[r²SCAN] Cs2AgTaSe4 [Fddd], -1% uniaxial strain along [010]: minimum optical phonon frequency ω_min at the Γ point (imaginary modes negative) = 13.00 cm⁻¹
[r²SCAN] Cd2ZnO3 [Cc], at 10 GPa: minimum optical phonon frequency ω_min at the Γ point (imaginary modes negative) = 58.87 cm⁻¹